{"formula": "BiPt₄Pd₄", "sg": "No. 139", "xc": "r2SCAN meta-GGA", "E_above_hull [meV atom⁻¹]": 17, "atomization energy per atom [eV per atom]": 4.70, "total density of states (TDOS) at EF [per eV per atom]": 0.95, "band-structure Sommerfeld coefficient γ_band [mJ/(mol K²)]": 20.25, "crystallographic density Dx [g/cc]": 16.33, "ΔHf (incl. SOC) [eV per atom]": -0.070}
{"formula": "ZnBeGe₂As₄", "sg": "No. 121", "xc": "r2SCAN meta-GGA", "isochoric molar heat capacity at 50 K [J/(mol K)]": 46.4, "isochoric molar heat capacity at 100 K [J/(mol K)]": 105.6, "isochoric molar heat capacity at 200 K [J/(mol K)]": 159.2, "isochoric molar heat capacity at 298 K [J/(mol K)]": 178.4, "isochoric molar heat capacity at 600 K [J/(mol K)]": 193.6, "isochoric molar heat capacity at 1000 K [J/(mol K)]": 197.6}
{"formula": "YMgRhAu", "sg": "F-43m", "xc": "r2SCAN meta-GGA", "E_above_hull [meV atom⁻¹]": 78, "atomization energy per atom [eV per atom]": 4.36, "total density of states (TDOS) at EF [per eV per atom]": 0.58, "band-structure Sommerfeld coefficient γ_band [mJ/(mol K²)]": 5.44, "crystallographic density Dx [g/cc]": 9.01, "ΔHf (incl. SOC) [eV per atom]": -0.697}
{"formula": "amorphous antimony-selenium (15 at.% Sb and 85 at.% Se)", "xc": "r2SCAN+rVV10", "remark": "a learned potential made the glass", "lattice vibrational entropy at 300 K [k_B per atom]": 5.44, "zero-point energy [meV atom⁻¹]": 23.0}
{"formula": "Al₃Pd₂Ca", "sg": "No. 191", "xc": "r2SCAN meta-GGA", "E_above_hull [meV atom⁻¹]": 0.0, "atomization energy per atom [eV per atom]": 4.32, "total density of states (TDOS) at EF [per eV per atom]": 0.34, "band-structure Sommerfeld coefficient γ_band [mJ/(mol K²)]": 4.80, "crystallographic density Dx [g/cc]": 5.17}
{"formula": "Pd₅Al with 6/20 substitution of Pd atoms by Fe", "xc": "r2SCAN meta-GGA", "remark": "it fails the test of stability", "relative volume change upon formation from the pure elements [%]": -1.19, "enthalpy of formation [eV/atom]": -0.379}
{"formula": "Sr3Ca5Mn3Fe5O24", "sg": "P1", "xc": "r2SCAN+U", "E_above_hull [meV atom⁻¹]": 28, "total density of states (TDOS) at EF [per eV per atom]": 0.12, "band-structure Sommerfeld coefficient γ_band [mJ/(mol K²)]": 11.2, "crystallographic density Dx [g/cc]": 4.92}
{"formula": "NbCrCa₂O₆", "sg": "No. 14", "xc": "r2SCAN+U", "phonon entropy at 50 K [J/(mol K)]": 6, "phonon entropy at 100 K [J/(mol K)]": 35, "phonon entropy at 200 K [J/(mol K)]": 111, "phonon entropy at 298 K [J/(mol K)]": 180, "phonon entropy at 600 K [J/(mol K)]": 331, "phonon entropy at 1000 K [J/(mol K)]": 453}
{"formula": "nickel (Ni)", "sg": "No. 166", "xc": "PBEsol+DMFT", "γel [mJ/(mol K²)]": 23.18, "experiment": "Ni (Fm-3m): Sommerfeld coefficient 7.02 mJ/(mol K²) (low temperature, low-temperature heat capacity)"}
{"formula": "V₄TeSe", "sg": "No. 74", "xc": "PBEsol+DMFT", "γel [mJ/(mol K²)]": 16.794}
{"formula": "C14 Co₂Mg", "sg": "No. 194", "xc": "r2SCAN+DMFT at 600 K with a fixed double counting", "smaller of the magnetic-ion shares of the valence and conduction band edge states in DMFT, taken as 0 when no gap exists or a wide band sets it [%]": 0.00, "electronic heat capacity coefficient by DMFT [mJ/(mol K²)]": 18.6}
{"formula": "SrAg4In8", "sg": "I4/mmm", "xc": "r2SCAN meta-GGA", "E_above_hull [meV atom⁻¹]": 28, "atomization energy per atom [eV per atom]": 2.67, "total density of states (TDOS) at EF [per eV per atom]": 0.30, "band-structure Sommerfeld coefficient γ_band [mJ/(mol K²)]": 9.2, "crystallographic density Dx [g/cc]": 7.97}
{"formula": "SnInLa₄O", "sg": "No. 63", "xc": "r2SCAN meta-GGA", "E_above_hull [meV atom⁻¹]": 71, "atomization energy per atom [eV per atom]": 4.83, "total density of states (TDOS) at EF [per eV per atom]": 0.82, "band-structure Sommerfeld coefficient γ_band [mJ/(mol K²)]": 13.58, "crystallographic density Dx [g/cc]": 6.34, "ΔHf (incl. SOC) [eV per atom]": -1.369}
{"formula": "Ca3Pt9B2As", "sg": "P-3m1", "xc": "r2SCAN meta-GGA", "E_above_hull [meV atom⁻¹]": 99, "atomization energy per atom [eV per atom]": 5.57, "total density of states (TDOS) at EF [per eV per atom]": 0.26, "band-structure Sommerfeld coefficient γ_band [mJ/(mol K²)]": 9.2, "crystallographic density Dx [g/cc]": 12.79, "ΔHf (incl. SOC) [eV per atom]": -0.679}
{"formula": "MnCoLaSr₂O₇", "sg": "No. 8", "xc": "r2SCAN+U", "E_above_hull [meV atom⁻¹]": 31, "total density of states (TDOS) at EF [per eV per atom]": 0.11, "band-structure Sommerfeld coefficient γ_band [mJ/(mol K²)]": 3.1, "crystallographic density Dx [g/cc]": 6.06}
{"formula": "Y6Pt2C", "sg": "P21/c", "xc": "r2SCAN meta-GGA", "E_above_hull [meV atom⁻¹]": 13, "atomization energy per atom [eV per atom]": 5.65, "total density of states (TDOS) at EF [per eV per atom]": 0.92, "band-structure Sommerfeld coefficient γ_band [mJ/(mol K²)]": 19.44, "crystallographic density Dx [g/cc]": 6.97, "ΔHf (incl. SOC) [eV per atom]": -0.788}
{"formula": "Ni2Pd3", "sg": "I4/mmm", "case": "double counting: fixed, bands: r2scan, kelvin: 600", "xc": "r2SCAN+DMFT at 600 K with a fixed double counting", "electronic heat capacity coefficient by DMFT [mJ/(mol K²)]": 59.0}
{"formula": "Au₂Ho₇Te₂", "sg": "No. 12", "xc": "r2SCAN meta-GGA", "E_above_hull [meV atom⁻¹]": 0.0, "total density of states (TDOS) at EF [per eV per atom]": 0.57, "band-structure Sommerfeld coefficient γ_band [mJ/(mol K²)]": 14.7, "crystallographic density Dx [g/cc]": 10.01, "total mag. moment w/o 4f contribution [μB per formula unit]": 1.02, "ΔHf (incl. SOC) [eV per atom]": -0.971}
{"formula": "Zn₁₂Au₆Co", "sg": "No. 166", "xc": "r2SCAN meta-GGA", "E_above_hull [meV atom⁻¹]": 81, "atomization energy per atom [eV per atom]": 2.37, "total density of states (TDOS) at EF [per eV per atom]": 0.23, "band-structure Sommerfeld coefficient γ_band [mJ/(mol K²)]": 10.3, "crystallographic density Dx [g/cc]": 11.21, "ΔHf (incl. SOC) [eV per atom]": -0.113}
{"formula": "GaCo₂Sr", "sg": "No. 166", "xc": "r2SCAN meta-GGA", "E_above_hull [meV atom⁻¹]": 112, "atomization energy per atom [eV per atom]": 3.66, "total density of states (TDOS) at EF [per eV per atom]": 0.37, "band-structure Sommerfeld coefficient γ_band [mJ/(mol K²)]": 3.48, "crystallographic density Dx [g/cc]": 5.62}
{"formula": "Pd₂Te (001)", "sg": "No. 139", "case": "4.1 Å film", "xc": "PBEsol+DMFT", "γel [mJ/(mol K²)]": 2.247}
{"formula": "3R-molybdenum(IV) sulfide (MoS2)", "sg": "No. 160", "xc": "r2SCAN+rVV10", "isochoric molar heat capacity at 50 K [J/(mol K)]": 6.9, "isochoric molar heat capacity at 100 K [J/(mol K)]": 24.0, "isochoric molar heat capacity at 200 K [J/(mol K)]": 51.3, "isochoric molar heat capacity at 298 K [J/(mol K)]": 62.4, "isochoric molar heat capacity at 600 K [J/(mol K)]": 71.4, "isochoric molar heat capacity at 1000 K [J/(mol K)]": 73.5, "experiment": "MoS2 (α): heat capacity 63.6 J/(mol K) (298 K)"}
{"formula": "Bi₂Pd₉Cr", "sg": "No. 123", "xc": "r2SCAN meta-GGA", "E_above_hull [meV atom⁻¹]": 10, "atomization energy per atom [eV per atom]": 3.95, "total density of states (TDOS) at EF [per eV per atom]": 0.53, "band-structure Sommerfeld coefficient γ_band [mJ/(mol K²)]": 15.0, "crystallographic density Dx [g/cc]": 12.04, "ΔHf (incl. SOC) [eV per atom]": -0.165}
{"formula": "In₃ZnCa₂", "sg": "No. 25", "xc": "r2SCAN meta-GGA", "E_above_hull [meV atom⁻¹]": 45, "atomization energy per atom [eV per atom]": 2.63, "total density of states (TDOS) at EF [per eV per atom]": 0.38, "band-structure Sommerfeld coefficient γ_band [mJ/(mol K²)]": 5.40, "crystallographic density Dx [g/cc]": 5.33}
{"formula": "V3Se4Te2", "sg": "P3m1", "xc": "PBEsol+DMFT", "γel [mJ/(mol K²)]": 53.550}
{"formula": "Sn₁₂Cu₄Sr", "sg": "No. 204", "xc": "r2SCAN meta-GGA", "E_above_hull [meV atom⁻¹]": 86, "atomization energy per atom [eV per atom]": 3.35, "total density of states (TDOS) at EF [per eV per atom]": 0.41, "band-structure Sommerfeld coefficient γ_band [mJ/(mol K²)]": 16.3, "crystallographic density Dx [g/cc]": 7.13, "ΔHf (incl. SOC) [eV per atom]": -0.027}
{"formula": "Ni₅MnSb", "sg": "No. 123", "xc": "r2SCAN meta-GGA", "E_above_hull [meV atom⁻¹]": 98, "atomization energy per atom [eV per atom]": 4.24, "total density of states (TDOS) at EF [per eV per atom]": 0.63, "band-structure Sommerfeld coefficient γ_band [mJ/(mol K²)]": 10.36, "crystallographic density Dx [g/cc]": 8.54, "ΔHf (incl. SOC) [eV per atom]": -0.090}
{"formula": "Au₆Ag₅Mg", "sg": "No. 65", "xc": "r2SCAN meta-GGA", "E_above_hull [meV atom⁻¹]": 10, "atomization energy per atom [eV per atom]": 3.22, "total density of states (TDOS) at EF [per eV per atom]": 0.27, "band-structure Sommerfeld coefficient γ_band [mJ/(mol K²)]": 7.6, "crystallographic density Dx [g/cc]": 13.94, "ΔHf (incl. SOC) [eV per atom]": -0.171}
{"formula": "Ba3BiRh2O9", "sg": "P-3m1", "xc": "r2SCAN meta-GGA", "E_above_hull [meV atom⁻¹]": 48, "atomization energy per atom [eV per atom]": 4.85, "total density of states (TDOS) at EF [per eV per atom]": 0.23, "band-structure Sommerfeld coefficient γ_band [mJ/(mol K²)]": 8.2, "crystallographic density Dx [g/cc]": 7.54, "ΔHf (incl. SOC) [eV per atom]": -1.828}
{"formula": "IrNbTa₂", "sg": "No. 123", "xc": "PBEsol+DMFT", "γel [mJ/(mol K²)]": 7.108}
{"formula": "In₂Cu₂SeS₃", "sg": "No. 5", "xc": "r2SCAN, harmonic", "band-edge frequency ratio f_upper/f_lower of the first phononic bandgap calculated with r2SCAN (1 if no gap exists)": 1.07, "zero-point vibrational energy (ZPVE) from the r2SCAN meta-GGA [meV atom⁻¹]": 32.7, "vib. entropy (298 K, r2SCAN) [J/(mol K)]": 278.4}
{"formula": "NiSbSe₄", "sg": "No. 12", "case": "at 1 GPa", "xc": "PBEsol+DMFT", "γel [mJ/(mol K²)]": 11.646}